Calculated properties

Ba(OH)I (#62), K incorporated on the Ba sublattice by r2SCAN+rVV10 with HSE06 band edges (remark: further charges may be stable) → unpaired electron count at charge 0 1, unpaired electron count at charge -1 0.00
ordered Ga$_{1.5}$Al$_{0.5}$NP (#38), Hg incorporated on the Al sublattice, on 1 of 4 sublattice sites by GGA-PBEsol (remark: doubtful) → total spin magnetic moment of the cell 0.179 μ_B, maximum spin magnetic moment on a single atom 0.024 μ_B
Ge-III, p-type conduction by r2SCAN + spin-orbit coupling (remark: The undoped crystal's own electrons and holes change the coefficient by 10 μV/K or more up to 10¹⁸ per cm³ at 600 K and up to 10¹⁹ at 900 K, and the second set's often at heavier doping and lower temperature too. Those values hang on the gap, and on giving electrons and holes the same relaxation time. r2SCAN usually makes a gap too narrow. HSE06 gives these bands a gap of 0.93 eV) → maximum power factor divided by relaxation time at 300 K with a Seebeck coefficient magnitude of at least 100 μV/K 21 ×10¹⁰ W/(m K² s)
α-Al$_2$O$_3$, interstitial Ru by r2SCAN with HSE06 band edges (remark: further charges may be stable) → luminescence band width at 300 K for capture of a hole by the defect with charge +1 0.90 eV
Zn2V1.5P0.5O7 (C2/m), random alloy by r²SCAN → mean nearest-neighbour V–O distance 1.72 Å, mean nearest-neighbour P–O distance 1.54 Å
MgZrPd$_2$Sb$_2$ (#122) by r²SCAN → E$_{hull}$ 0.0 meV atom⁻¹, cohesion energy 4.28 eV per atom, mass per unit volume 7.46 g/cm^3, formation energy E$_f$ calculated with spin–orbit coupling (SOC) -0.830 eV per atom
melt-quenched amorphous Al$_2$HfO$_5$, Ir incorporated on the Al site, Δμ_Ir = Δμ_Al = 0 (each vs its fcc crystal), E$_F$ − E$_{VBM}$ = 0, site average by r²SCAN (remark: the same calculation in HSE06 failed its lab check; a learned potential made the glass) → formation energy in charge state +2 6.03 eV, formation energy in charge state +1 6.73 eV, formation energy in charge state 0 8.19 eV, formation energy in charge state -1 10.73 eV, formation energy in charge state -2 13.68 eV
ordered SnSe$_{0.75}$S$_{0.25}$ (#8) by GGA-PBEsol → mass per unit volume 4.993 g/cm^3, average nearest-neighbor distance 2.674 Å, a-axis length 15.79 Å, lattice parameter b 3.857 Å, unit cell dimension c 11.29 Å, lattice angle β of the conventional cell 134.0 deg
Li$_3$CrH$_2$O$_2$ (#65) by r2SCAN + spin-orbit coupling → μ$_{orb}$ of Cr (spins ∥ b) -0.022 μ_B, Cr orbital magnetic moment (spin quantization axis along a) -0.022 μ_B
NaAg$_3$HfSe$_4$ (#215) by r2SCAN+rVV10 → atomic volume 27.2 Å³/atom
CaLa2B10O19 (C2) by r²SCAN (remark: signs depend on the cell's orientation) → piezoelectric stress coefficient e$_{14}$ 0.23 C/m², piezoelectric stress coefficient e$_{16}$ -0.10 C/m², piezoelectric stress coefficient e$_{21}$ -0.23 C/m², piezoelectric stress coefficient e$_{22}$ -0.30 C/m², piezoelectric stress coefficient e$_{23}$ -0.19 C/m², piezoelectric stress coefficient e$_{25}$ 0.08 C/m²
AlSiP$_3$ (#62) by r2SCAN + spin-orbit coupling (remark: The undoped crystal's own electrons and holes change the coefficient by 10 μV/K or more up to 10¹⁸ per cm³ at 600 K and up to 10¹⁹ at 900 K, and the second set's often at heavier doping and lower temperature too. Those values hang on the gap, and on giving electrons and holes the same relaxation time. r2SCAN usually makes a gap too narrow. HSE06 gives these bands a gap of 0.87 eV) → intrinsic S at T = 300 K (DOS scattering model) -610 μV/K, intrinsic S at T = 600 K (DOS scattering model) -321 μV/K, intrinsic S at T = 900 K (DOS scattering model) -208 μV/K